First-principles data

Crystal; Symmetry; Method; Result
intermetallic NbWIr6; P-6m2; r2SCAN; "energy above hull (E_hull) 0.0 meV per atom; cohesive energy of the solid 7.68 eV atom⁻¹; N(EF) 0.44 per eV per atom; Sommerfeld constant without mass enhancement 8.24 mJ/(mol K²); theoretical density 20.3 g/cm³; ΔEf with SOC -0.522 eV atom⁻¹"
ZrNi2B2; Cmc21; r2SCAN; "energy above hull (E_hull) 52 meV per atom; cohesive energy of the solid 6.12 eV atom⁻¹; N(EF) 0.58 per eV per atom; Sommerfeld constant without mass enhancement 6.90 mJ/(mol K²); theoretical density 7.34 g/cm³"
intermetallic YNb2Ni9; R-3m; r2SCAN; "energy above hull (E_hull) 67 meV per atom; cohesive energy of the solid 5.14 eV atom⁻¹; N(EF) 0.93 per eV per atom; Sommerfeld constant without mass enhancement 26.3 mJ/(mol K²); theoretical density 8.63 g/cm³"
intermetallic MnAl2; Cmcm; r2SCAN; "energy above hull (E_hull) 0.0 meV per atom; cohesive energy of the solid 3.74 eV atom⁻¹; N(EF) 0.36 per eV per atom; Sommerfeld constant without mass enhancement 2.58 mJ/(mol K²); theoretical density 4.27 g/cm³"
La2NiPt4Ga3; P-4m2; r2SCAN; "energy above hull (E_hull) 36 meV per atom; cohesive energy of the solid 5.33 eV atom⁻¹; N(EF) 0.51 per eV per atom; Sommerfeld constant without mass enhancement 12.1 mJ/(mol K²); theoretical density 11.64 g/cm³; ΔEf with SOC -0.942 eV atom⁻¹"
HfTi3C2Sb2; P3m1; r2SCAN; "energy above hull (E_hull) 29 meV per atom; cohesive energy of the solid 5.87 eV atom⁻¹; N(EF) 0.62 per eV per atom; Sommerfeld constant without mass enhancement 11.76 mJ/(mol K²); theoretical density 7.88 g/cm³; ΔEf with SOC -0.774 eV atom⁻¹"
strontium nickel silicide (SrNi3Si2); P63/mmc; r2SCAN; "energy above hull (E_hull) 27 meV per atom; cohesive energy of the solid 4.73 eV atom⁻¹; N(EF) 0.46 per eV per atom; Sommerfeld constant without mass enhancement 6.48 mJ/(mol K²); theoretical density 5.62 g/cm³"
La2Ni3CuSb4; P-4m2; r2SCAN; "energy above hull (E_hull) 8 meV per atom; cohesive energy of the solid 4.31 eV atom⁻¹; N(EF) 0.31 per eV per atom; Sommerfeld constant without mass enhancement 7.4 mJ/(mol K²); theoretical density 8.12 g/cm³; ΔEf with SOC -0.718 eV atom⁻¹"
intermetallic LuIrSn; P-62m; r2SCAN; "energy above hull (E_hull) 0.0 meV per atom; cohesive energy of the solid 5.79 eV atom⁻¹; N(EF) 0.56 per eV per atom; Sommerfeld constant without mass enhancement 3.99 mJ/(mol K²); theoretical density 13.3 g/cm³; ΔEf with SOC -0.880 eV atom⁻¹"
nickel rhodium germanide (Ni2RhGe); Fmmm; r2SCAN; "energy above hull (E_hull) 57 meV per atom; cohesive energy of the solid 4.92 eV atom⁻¹; N(EF) 0.52 per eV per atom; Sommerfeld constant without mass enhancement 4.92 mJ/(mol K²); theoretical density 10.02 g/cm³"
Zr3Ni12Ga; P4/mmm; r2SCAN; "energy above hull (E_hull) 19 meV per atom; cohesive energy of the solid 5.12 eV atom⁻¹; N(EF) 0.34 per eV per atom; Sommerfeld constant without mass enhancement 12.8 mJ/(mol K²); theoretical density 8.80 g/cm³"
intermetallic HfZr3Sn2; P-4m2; r2SCAN; "energy above hull (E_hull) 61 meV per atom; cohesive energy of the solid 5.48 eV atom⁻¹; N(EF) 0.66 per eV per atom; Sommerfeld constant without mass enhancement 9.36 mJ/(mol K²); theoretical density 8.34 g/cm³; ΔEf with SOC -0.488 eV atom⁻¹"
strontium palladium phosphide (Sr3Pd2P4); C2/m; r2SCAN; "energy above hull (E_hull) 0.0 meV per atom; cohesive energy of the solid 4.10 eV atom⁻¹; N(EF) 0.35 per eV per atom; Sommerfeld constant without mass enhancement 7.38 mJ/(mol K²); theoretical density 5.13 g/cm³"
strontium europium neptunium oxide (SrEu2NpO6); C2/m; r2SCAN; "energy above hull (E_hull) 85 meV per atom; cohesive energy of the solid 6.01 eV atom⁻¹; N(EF) 1.01 per eV per atom; Sommerfeld constant without mass enhancement 23.8 mJ/(mol K²); theoretical density 7.47 g/cm³; ΔEf with SOC -3.276 eV atom⁻¹"
intermetallic Y5Pd2Ga; I4/mcm; r2SCAN; "energy above hull (E_hull) 29 meV per atom; cohesive energy of the solid 4.60 eV atom⁻¹; N(EF) 0.96 per eV per atom; Sommerfeld constant without mass enhancement 18.16 mJ/(mol K²); theoretical density 6.02 g/cm³"
intermetallic Y4Mg3Ir; P4/mmm; r2SCAN; "energy above hull (E_hull) 54 meV per atom; cohesive energy of the solid 3.90 eV atom⁻¹; N(EF) 0.80 per eV per atom; Sommerfeld constant without mass enhancement 15.20 mJ/(mol K²); theoretical density 5.05 g/cm³; ΔEf with SOC -0.301 eV atom⁻¹"